DFT results

formula  space group  functional  isotropic Eliashberg Tc (r2SCAN) [K]
ScZr2N3  No. 71  isotropic Eliashberg theory in r²SCAN  3.5